CaSO4 (I41/a) by r2SCAN -> magnetic moment 0.00 μB/formula unit
cadmium vanadium telluride (CdV2Te4) (C2/m, No. 12) by LDA (remark: another spin order may be lower) -> magnetic moment 4.01 μB per formula unit
intermetallic Ce3Pd3Bi4 (I-43d, No. 220) by HSE06 -> total magnetic moment 1.19 μB/formula unit
cadmium arsenide (CdAs4) (P2_1/c, No. 14) by r2SCAN -> net magnetic moment 0.00 μB/formula unit
zinc fluoride (Zn3F7) (Cmmm, No. 65) by r2SCAN+rVV10 -> total magnetization per formula unit 0.00 μB
rubidium nickel oxide (RbNi2O4) (P2_1/m, No. 11) by r2SCAN -> total magnetization per formula unit 1.00 μB
CrVO3(OH) (Pc, No. 7) by r2SCAN+U -> net moment per formula unit 4.00 μB
Ni2SiO4 (Fd-3m) by LDA (remark: in its own antiferromagnetic order) -> magnetic moment 0.00 μB per formula unit
magnesium aluminum oxide (MgAl2O4) (Pmn2_1, No. 31) by r2SCAN -> net moment per formula unit 0.00 μB
Zn4H2SCl4 (I4_1/amd, No. 141) by HSE06 -> total magnetic moment per formula unit 0.00 μB
strontium cobalt oxide (Sr2Co2O5) (Pmc2_1, No. 26) by r2SCAN+U+rVV10 -> total magnetic moment 0.00 μB/formula unit
SeO (C2, No. 5) by r2SCAN+rVV10 -> net moment 0.00 μB/formula unit
samarium iron antimonide (SmFeSb2) (P4/nmm, No. 129) by PBE (remark: 4f moments left out) -> total magnetic moment 0.00 μB/formula unit
Sb2B4O5F8 (P1) by r2SCAN+rVV10 -> total spin moment per formula unit 0.00 μB
iron antimonide (FeSb3) (Im-3, No. 204) by PBE (remark: other calculations of this phase find no net moment) -> net magnetic moment 0.98 μB/formula unit
sodium silver telluride (Na3AgTe2) (R-3c, No. 167) by r2SCAN -> total spin moment 0.00 μB/formula unit